Calculations on Se4Sn3 [R-3m, no. 166] with HSE06+D3 (remark: without scattering by electrons; metallic, and in good metals electrons carry most of the heat; the lattice part leaves out scattering by electrons, so may be too high) yield a lattice thermal conductivity along the a axis at 300 K from the Boltzmann transport equation with HSE06 of 2.68 W/(m·K), a BTE-calculated LTC along the b axis at 300 K using HSE06 of 2.68 W/(m·K), a c-axis lattice thermal conductivity at 300 K from the Boltzmann transport equation with HSE06 of 0.56 W/(m·K), a HSE06 BTE lattice thermal conductivity κ_L in the best-conducting direction at 300 K of 2.68 W/(m·K) and a directionally averaged lattice thermal conductivity κ_L of the isotopically pure crystal at 300 K from the HSE06 phonon BTE of 2.00 W/(m·K).
With HSE06, we obtain for SnGe2Si [I-42d] a lattice thermal conductivity along the a axis at 300 K from the Boltzmann transport equation with HSE06 of 31.46 W/(m·K), a BTE-calculated LTC along the b axis at 300 K using HSE06 of 31.46 W/(m·K), a c-axis lattice thermal conductivity at 300 K from the Boltzmann transport equation with HSE06 of 27.20 W/(m·K), a mean free path above which phonons carry half of the heat at 300 K (Boltzmann transport, HSE06) of 450.1 nm, a directionally averaged lattice thermal conductivity κ_L of the isotopically pure crystal at 300 K from the HSE06 phonon BTE of 34.40 W/(m·K) and a proportion of heat-carrying phonon scattering due to 4-phonon interactions at 300 K (Peierls-Boltzmann equation, HSE06 hybrid functional) of 8.2 %.
With HSE06, we obtain for InLuO3 [P63cm, no. 185] a lattice thermal conductivity along the a axis at 300 K from the Boltzmann transport equation with HSE06 of 8.39 W/(m·K), a BTE-calculated LTC along the b axis at 300 K using HSE06 of 8.39 W/(m·K), a c-axis lattice thermal conductivity at 300 K from the Boltzmann transport equation with HSE06 of 9.62 W/(m·K), a mean free path above which phonons carry half of the heat at 300 K (Boltzmann transport, HSE06) of 96.2 nm, a directionally averaged lattice thermal conductivity κ_L of the isotopically pure crystal at 300 K from the HSE06 phonon BTE of 8.81 W/(m·K) and a proportion of heat-carrying phonon scattering due to 4-phonon interactions at 300 K (Peierls-Boltzmann equation, HSE06 hybrid functional) of 4.0 %.
With HSE06, we obtain for Ga3Ge2O14Sr3Ta [P321, no. 150] a lattice thermal conductivity along the a axis at 300 K from the Boltzmann transport equation with HSE06 of 1.30 W/(m·K), a BTE-calculated LTC along the b axis at 300 K using HSE06 of 1.30 W/(m·K), a c-axis lattice thermal conductivity at 300 K from the Boltzmann transport equation with HSE06 of 1.93 W/(m·K), a mean free path above which phonons carry half of the heat at 300 K (Boltzmann transport, HSE06) of 8.9 nm, a directionally averaged lattice thermal conductivity κ_L of the isotopically pure crystal at 300 K from the HSE06 phonon BTE of 1.52 W/(m·K) and a proportion of heat-carrying phonon scattering due to 4-phonon interactions at 300 K (Peierls-Boltzmann equation, HSE06 hybrid functional) of 19.4 %.